Calculated properties

crystal & symmetry & method & result \\
\hline
rhombohedral LiMoO$_{2}$ & R-3m, rhombohedral & r²SCAN+U & μ_0M_s 0.00 T; lowest energy among non-FM spin configurations, referenced to FM -229 meV per magnetic atom \\
gamma-Fe2SiO4 & Fd-3m & r²SCAN+U & μ_0M_s 0.00 T \\
rhombohedral Fe$_{2}$GaMoO$_{6}$ & R3, rhombohedral & r²SCAN+U & μ_0M_s 0.33 T; lowest energy among non-FM spin configurations, referenced to FM -185 meV per magnetic atom \\
monoclinic iron tetrafluoride & P2$_{1}$/c, monoclinic & r²SCAN+U & μ_0M_s 0.00 T; lowest energy among non-FM spin configurations, referenced to FM -14.9 meV per magnetic atom \\
florenskyite (TiFeP) & - & DFT (r2SCAN) & μ_0M_s 0.00 T; magnitude of the spin polarisation of the Fermi-level density of states 0.0 %; lowest energy among non-FM spin configurations, referenced to FM -12.2 meV per magnetic atom \\
orthorhombic CsFePdF$_{6}$ & Imma, orthorhombic & r²SCAN+U & μ_0M_s 0.23 T \\
monoclinic MnVO$_{3}$ & Cc, monoclinic & r²SCAN+U & μ_0M_s 0.00 T; lowest energy among non-FM spin configurations, referenced to FM -8 meV per magnetic atom \\
double perovskite Sr$_{2}$CuIrO$_{6}$ & - & DFT (r2SCAN) & μ_0M_s 0.00 T; lowest energy among non-FM spin configurations, referenced to FM -23 meV per magnetic atom \\
tetragonal sodium europium molybdate & I-4m2, tetragonal & DFT (r2SCAN) & μ_0M_s 0.00 T; lowest energy among non-FM spin configurations, referenced to FM -3 meV per magnetic atom \\
Na2MnWO6 & Fm-3m & DFT (r2SCAN) & μ_0M_s 0.00 T \\
monoclinic CsTi$_{2}$Cl$_{7}$ & P2/c, monoclinic & r²SCAN+U+rVV10 & μ_0M_s 0.00 T; lowest energy among non-FM spin configurations, referenced to FM -1 meV per magnetic atom \\
hexagonal cobalt monoxide & P6$_{3}$/mmc, hexagonal & r²SCAN+U & μ_0M_s 0.00 T \\